DFT results

AgCuGa2S2Te2 (C2) was studied in r2SCAN meta-GGA, where its unit-cell volume (Z = 2) equals 387.1 Å³.
Within PET-OMAD-S (machine-learned potential), IrGe (Pnma, #62) is found to have a unit-cell volume (8 atoms) of 123.0 Å³.
Ca<sub>2</sub>TeF<sub>2</sub> (Fmmm, #69) was studied in DFT (PBEsol) (remark: doubtful: it relaxed to a cell whose proportions differ from the given one's by over 8%), where its unit cell volume (20 atoms) equals 380.4 Å³.
Within DFT (PBEsol), Mo<sub>3</sub>NiGe<sub>4</sub> (R3, #146) is found to have a volume of the unit cell (hexagonal axes, Z = 3) of 349.4 Å³.
AcPdGa<sub>3</sub> (Cmcm, #63) was studied in r2SCAN meta-GGA, where its cell volume V (Z = 4) equals 416.0 Å³ and its volume per atom equals 20.80 Å³.
V<sub>5</sub>Te<sub>4</sub> (I4/m, #87) was studied in DFT (PBEsol), where its volume of the unit cell equals 352.2 Å³, its number of formula units Z equals 2 and its volume per atom equals 19.57 Å³.
Within rev-vdW-DF2, SrZnOTe (R3m) is found to have a cell volume (hexagonal axes, 12 atoms) of 280.3 Å³.
Ag<sub>2</sub>LiZn (P4/mmm, #123) was studied in DFT (PBEsol), where its conventional cell volume equals 59.76 Å³ and its number of atoms in the cell equals 4.
Within r2SCAN meta-GGA, Mg<sub>2</sub>RuBr<sub>6</sub> (P-31m, #162) is found to have a volume of the conventional unit cell of 242.4 Å³, a number of formula units Z of 1 and a volume per atom of 26.93 Å³.
Within DFT (PBEsol), MgZnIn<sub>4</sub>O<sub>8</sub> (F-43m, #216) is found to have a cell volume of 713.7 Å³ and a number of formula units Z of 4.
Within HSE06 hybrid DFT, ordered SrCaMgSbAs<sub>0.5</sub>P<sub>0.5</sub> (Cm, #8) is found to have a cell volume (20 atoms) of 574.1 Å³.
KGd<sub>3</sub>O<sub>2</sub>NI<sub>3</sub> (Fmmm, #69) was studied in HSEsol, where its cell volume V (Z = 8) equals 2102 Å³ and its volume per atom equals 26.27 Å³.
Within DFT (PBEsol), AuNiS<sub>2</sub> (R-3m, #166) is found to have a volume of the unit cell (hexagonal axes, 12 atoms) of 200.8 Å³.
Y<sub>4</sub>SbO<sub>4</sub>I (C2/m, #12) was studied in r2SCAN meta-GGA, where its volume of the conventional unit cell (20 atoms) equals 390.4 Å³.
langbeinite-type Tl<sub>2</sub>Cd<sub>2</sub>(SO<sub>4</sub>)<sub>3</sub> was studied in revPBE+D3 (remark: D3 may have made this false), where its unit cell volume equals 1183 Å³ and its number of formula units Z equals 4.
TbAl<sub>2</sub>Ge<sub>2</sub> (P-3m1, #164) was studied in r2SCAN meta-GGA, where its cell volume V (5 atoms) equals 103.7 Å³.
Within SCAN, Y2CuAu (Fm-3m) is found to have a unit cell volume (16 atoms) of 346.3 Å³.
Ti<sub>3</sub>Fe<sub>6</sub>InGa<sub>2</sub> (Immm, #71) was studied in PET-OMat-S (machine-learned potential), where its conventional cell volume (Z = 2) equals 310.8 Å³ and its volume per atom equals 12.95 Å³.
Within r2SCAN+rVV10, Ca<sub>5</sub>CuBi<sub>3</sub> (P6<sub>3</sub>/mcm, #193) is found to have a volume of the conventional unit cell of 520.4 Å³ and a number of atoms in the cell of 18.
Within SevenNet-l3i5 (machine-learned potential), In<sub>3</sub>AlN<sub>4</sub> (P3m1, #156) is found to have a volume of the unit cell of 117.6 Å³ and a number of formula units Z of 1.
VZrS3Se (Cm) was studied in rVV10, where its conventional cell volume (Z = 2) equals 254.9 Å³.
CSi<sub>2</sub> (P-3m1, #164) was studied in GFN1-xTB (tight binding), where its unit-cell volume (6 atoms) equals 87.37 Å³.
Within DFT (PBEsol), BiPd (P6<sub>3</sub>/mmc, #194) is found to have a unit-cell volume of 88.39 Å³ and a number of atoms in the cell of 4.
Within rigid-ion Morse (force field), Sr<sub>3</sub>MgO<sub>4</sub> (P4/mmm, #123) is found to have a unit-cell volume (Z = 1) of 123.9 Å³.